crystal, symmetry, case, functional, remark, surface energy per unit area [J m⁻²]
Ba3SrTe2Se2, "R-3m, rhombohedral", (01-18) facet, r2SCAN+rVV10, -, 0.39
Rh5CuAl6, Immm, "(001) surface, 6.4 Å film", vdW-DF3-opt1, doubtful: it includes the strain energy of another functional's geometry, 1.81
BaZrSi2O7, "P21/c, monoclinic", "(010) facet, outermost layer Zr, subsurface Ba", r²SCAN, -, 1.34
NaO2Br, P21/c, "(010) surface, 5.7 Å film", PBEsol, -, 0.17
HgGa2GeP4, Pmn21, (110) surface, r²SCAN, -, 0.58
Zr2Cu2Si3, "P4/nmm, tetragonal", (103) facet, r²SCAN, -, 1.93
Pd3CuIn4, Im-3m, (211) surface, r²SCAN, -, 0.93
IrIn3, "Pnma, orthorhombic", "(100) facet, 3.7 Å slab", PBEsol, -, 0.86
Gd8Sn3O8, "C2/m, monoclinic", "(100) facet, outermost layer a half layer of Sn, subsurface O", r²SCAN, -, 0.98
TiTa2Mo, F-43m, (111) surface, r²SCAN, -, 2.63
Fe3Pd4, "C2/m, monoclinic", "(001) facet, outermost layer Pd, subsurface Pd and Fe", r²SCAN, -, 1.69
GaSb3O6, "P21/c, monoclinic", (210) facet, r2SCAN+rVV10, -, 0.42